Task: estimate the r2SCAN meta-GGA result for AuWZrHf (P4/nmm).
Answer: unit cell volume (8 atoms) 152.5 Å³ and volume per atom 19.06 Å³

Q: What does r2SCAN meta-GGA give for α-BIBO (C2)?
A: The conventional cell volume is 227.2 Å³, the number of formula units Z is 2 and the volume per atom is 11.36 Å³.

Q: What does r2SCAN meta-GGA give for Rb3MoO4(OH) (C2)?
A: The unit cell volume (Z = 4) is 753.6 Å³.

Q: What does r²SCAN+rVV10 give for SnSiS₃ (Pnma)?
A: The volume of the unit cell (20 atoms) is 486.8 Å³.

Q: What does DFT (PBEsol) give for Cd₄Mg₂SeTe₅ (P3m1)?
A: The cell volume V is 393.2 Å³ and the number of formula units Z is 1.

Q: What does DFT-LDA give for ZrCaSi₂O₇ (C2)?
A: The conventional cell volume is 264.2 Å³, the number of formula units Z is 2 and the volume per atom is 12.01 Å³.

Q: What does DFT (PBEsol) give for In₂AuLa₃Mg₃ (P-62m)?
A: The volume of the unit cell (9 atoms) is 238.9 Å³.

Q: What does r2SCAN meta-GGA give for LuKSe₂ (R-3m)?
A: The unit-cell volume (hexagonal axes, Z = 3) is 335.4 Å³.

Q: What does r²SCAN+rVV10 give for Bi₂Sc₃Te (Cmcm)?
A: The volume of the unit cell (24 atoms) is 640.3 Å³ and the volume per atom is 26.68 Å³.

Task: estimate the r2SCAN meta-GGA result for InPd₅ (Cmmm).
Answer: cell volume V 187.0 Å³, number of formula units Z 2 and volume per atom 15.58 Å³

Q: What does r2SCAN meta-GGA give for Cs3RbBr4F4 (Amm2)?
A: The unit-cell volume is 719.0 Å³ and the number of formula units Z is 2.

Q: What does DFT (PBEsol) give for BiSc₂Se (R3m)?
A: The unit cell volume (hexagonal axes) is 273.9 Å³ and the number of atoms in the cell is 12.